Computed values

r2SCAN gives hexagonal MgIr6Si4 (space group P-6m2) an ε1 at 633 nm of 4.9 and an ε2 at 633 nm of 19.
r2SCAN gives cubic Fe2AlSi (space group Fm-3m) a shear modulus of 144 GPa, a modulus of elasticity in tension of 360 GPa, a Poisson ratio (ν) of 0.25, a ρ of 6.48 g/cc, a hydrostatic bulk modulus of 241 GPa and a universal anisotropy index A^U of 0.10.